## ordered Si<sub>0.5</sub>Ge<sub>0.5</sub> (No. 146)
DFT-r2SCAN results
a-axis length: 9.604 Å
lattice constant c: 5.879 Å
mass density: 4.273 g/cm3
⟨d<sub>NN</sub>⟩: 2.368 Å
smallest first-neighbour distance of germanium: 2.366 Å
d<sub>max</sub> from Ge to its first coordination shell: 2.486 Å